Y2TiTaSi2 (P-4m2, #115) | DFT-r2SCAN | fractional change in magnetic moment per fractional change in volume 0.11 | bulk modulus B 102 GPa
Ba3Nb2O2(PO4)4 (P-1, #2), O vacancy (VO), Wyckoff position 2i (0.05, 0.19, 0.22), at the chemical potential limit that most favours the defect | r2SCAN with HSE06 band edges (remark: further charges may be stable) | defect formation energy at mid-gap -0.34 eV
TiVRu2Si4 (P4/mmm, #123) | DFT-HSE06 (remark: doubtful: the cells may be in different spin or electronic states, so their differences needn't come from the stated change) | N(E) within ~0.2 eV of E_F 0.380 states/eV per atom
Sc2S3 (C2/m) | DFT-r2SCAN | slope of E_g versus pressure -57.3 meV/GPa | theoretical ∂E_g/∂(ln V) 3.51 eV | theoretical rate of change of the minimum vertical gap with the natural logarithm of volume 1.36 eV | bulk modulus B 61.3 GPa
LaBiGa2O6 (R3, #146) | DFT-HSE06 | lowest q = 0 optical phonon frequency ν_opt (minus sign if imaginary) 85.16 cm-1
La2Cd2AsPO2 (P4mm, #99) | DFT-r2SCAN | ΔE_hull 5 meV per atom | cohesive energy per atom 4.74 eV atom⁻¹ | mass per unit volume 6.53 g/cm³
YAgGa (P-6m2) | DFT-r2SCAN | theoretical energy band gap 0.0 eV
C22H18O6 (C2, #5) | r2SCAN+rVV10 | bulk modulus B 16 GPa
HfZrBiAs (P6_3mc, #186) | DFT-r2SCAN | resistivity × MFP, worst axis 51.8 ×10⁻¹⁶ Ω m²
Li3US4 (I4/mmm, #139) | DFT-r2SCAN | ΔE_hull 12 meV per atom | cohesive energy per atom 4.34 eV atom⁻¹ | mass per unit volume 4.29 g/cm³ | E_form (SOC) -1.593 eV atom⁻¹
Cd2Sn2As2BiSb (C2, #5), under uniaxial strain of +1.2% in the [100] direction | DFT-HSE06 | volume 32 Å3/atom
(001)-oriented Co5B16 surface (Pmma, #51), ISPIN = 1 | DFT-r2SCAN | work function Φ 5.4 eV
C8H32Mg2N2O24 (P-1) | r2SCAN+rVV10 | size of the Mg NMR quadrupolar coupling C_Q 1.87 MHz | highest Mg NQR frequency 0.558 MHz
hexagonal C (0001) on top of Bi2Se3 (0001) | r2SCAN+rVV10 | minimum interfacial distance 3.65 Å | interface dipole -0.89 eV
GdPtSi, (110) thin film, approx. thickness 7 Å, Pd instead of the outermost Pt | DFT-PBEsol | work function Φ 3.8 eV
Sr2Cu4BiAs3 (P-4m2) | DFT-r2SCAN | average Bader volume per Sr atom 18.6 Å^3 | average Bader volume per Cu atom 15.5 Å^3 | average Bader volume per Bi atom 27.0 Å^3 | average Bader volume per As atom 24.8 Å^3
K4TiO4 (P-1, #2) | DFT-r2SCAN | CBM effective mass 0.63 m_0
Co6OF11 (P1) | r2SCAN+U shifted to the HSE06 gap | n_∞ 1.67 | optical dielectric constant 2.80 | 589 nm refractive index 1.74 | Δn(λ → ∞) 0.240 | 589 nm birefringence 0.349 | Abbe number 9.7
GdIn3 (Pm-3m) | DFT-r2SCAN | fractional change in magnetic moment per fractional change in volume 0.05 | bulk modulus B 60.3 GPa
Ge2TiSiO8 (Pmmm, #47) | DFT-PBEsol | CBM effective mass 0.77 m_0
BaAs2 (Pc, #7), As-site Si (SiAs), 2a (0.11, 0.49, 0.24), allowed μ_i giving the lowest defect ΔH_f | r2SCAN+rVV10 with HSE06 band edges | E_f(q = +1, E_F = E_VBM) 1.74 eV | E_f(q = 0, E_F = E_VBM) 1.72 eV | E_f(q = -1, E_F = E_VBM) 1.75 eV
C5H5AgClN3O3 (P2_12_12, #18), O vacancy (VO), Wyckoff 4c, x = 0.12, y = 0.91, z = 0.34, at equilibrium with the competing phases the host would decompose into | r2SCAN+rVV10 with HSE06 band edges (remark: further charges may be stable; Its formation energy is below zero at every Fermi level, so either the crystal takes up this defect in bulk, or a competing phase that would limit it isn't listed) | defect formation energy at mid-gap -0.80 eV
Ti6PdGe (Pm-3, #200) | DFT-r2SCAN | volume-specific absorption cross-section σ_abs/V of a small sphere in H₂O (400–700 nm) 18 μm²/μm³ | volume-specific absorption cross-section σ_abs/V of a small sphere in H₂O (700–1350 nm) 2.9 μm²/μm³
Ba2Sc2O5 (Ima2, #46) | r2SCAN with independent particles and HSE06's gap, at 589 nm | double refraction at 589 nm (if that is longer than the direct-gap wavelength) 0.023 | n at 589 nm (for ħω < direct E_g) 1.98
Tm8CoIn3 (P6_3mc, #186) | DFT-r2SCAN | d_NN(Tm–Co) 2.66 Å | d_NN(Tm–In) 3.02 Å
K2NiF4-type Ca2SiO4 (I4/mmm) | DFT-r2SCAN | electronic dielectric permittivity ε_el (r2SCAN meta-GGA) 3.50
a-Al0.61Ba0.39O0.998N0.204 | r2SCAN+rVV10 (remark: a learned potential made the glass) | harmonic phonon specific heat at 500 K 0.539 J/(g K) | harmonic phonon specific heat at 600 K 0.560 J/(g K)
MgHgS2 (P-4m2), at 300 K | DFT-r2SCAN | phononic part of the thermal conductivity 2.4 W/m-K | isotope-pure lattice thermal conductivity (LTC) 2.5 W/m-K | lattice thermal conductivity at a crystallite size of 100 nm 2.0 W/m-K | lattice thermal diffusivity (D_lat) 1.6 mm²/s | constant-volume heat capacity 1.55 MJ/(m³ K) | heat-capacity-weighted mean anharmonic linewidth relative to frequency (%) 4.1
dimorphite (As4S3) (Pnma, #62), (001) in-plane biaxial strain of +1%, no out-of-plane cell relaxation | HSE06+D3 | average nearest-neighbor distance 2.213 Å | minimum distance from S to its nearest neighbors 2.209 Å | distance from sulfur to the furthest atom in its first coordination sphere 2.235 Å
K2CuO2 (I4/mmm, #139) | OFR2 (remark: doubtful: it includes the strain energy of another functional's geometry) | heat of formation -1.1 eV atom⁻¹
Ca2BiGaO6 (P2_1/c, #14) | DFT-r2SCAN | slope of E_g versus pressure 43.4 meV/GPa | theoretical ∂E_g/∂(ln V) -6.63 eV | theoretical rate of change of the minimum vertical gap with the natural logarithm of volume -7.19 eV | bulk modulus B 153 GPa
PtZn3 (P4/mmm, #123) | DFT-PBEsol | Debye temperature (elastic) 219.5 K